DFT results

## α-germanium(II) sulfide
HSE06, on the structure from r2SCAN+rVV10, of the electrons alone, at long wavelengths results
HSE06 birefringence: 0.136
refractive index from the HSE06 hybrid functional: 3.192
lab value: refractive index = 3.267 (at 589 nm)